DFT results

Crystal; Space group; Theory; Remark; Lattice thermal conductivity anisotropy ratio κ_max/κ_min at 300 K (BTE, r2SCAN); 300 K lattice thermal conductivity (LTC) in the lowest-κ direction from r2SCAN Boltzmann transport calculations [W/m·K]; r2SCAN direction-averaged lattice thermal conductivity κ_L at 300 K [W/m·K]
spinel Cr₂CoO₄; -; Boltzmann equation in r²SCAN; without scattering by spins; 1.00; 49.91; 49.91
cubic Cr₂MgS₄; Fd3̄m; Boltzmann equation in r²SCAN; without scattering by spins; 1.00; 20.89; 20.89